DFT (r2SCAN) gives HfCu8Au3 in R3m a distance to the convex hull of 57 meV/atom, a cohesive energy (E_coh) of 4.09 eV per atom, a Fermi-level density of states of 0.33 per eV per atom, a bare Sommerfeld coefficient of 9.4 mJ/(mol K²), a theoretical density of 12.99 g/cm^3 and a formation energy with SOC of -0.118 eV per atom.

PBEsol+DMFT predicts that NiRhAgCu3 in I4/mmm has a Sommerfeld coefficient γ of 26.958 mJ/(mol K²).

DFT (r2SCAN) predicts that Sc2(TeO3)3 in P63/m has a Cv(50 K) of 60 J/(mol K), a Cv(100 K) of 130 J/(mol K), a Cv(200 K) of 221 J/(mol K), a Cv(298 K) of 269 J/(mol K), a Cv(600 K) of 322 J/(mol K) and a Cv(1000 K) of 339 J/(mol K).

PBEsol+DMFT predicts that Pt7Ni2 in P-31m (+0.8% biaxial strain in the (11-20) plane) has a Sommerfeld coefficient γ of 62.325 mJ/(mol K²).